First-principles data

[r²SCAN+rVV10] MnZnSn2O6 (R3): volume of the unit cell (hexagonal axes) = 348.0 Å³, number of formula units Z = 3, volume per atom = 11.60 Å³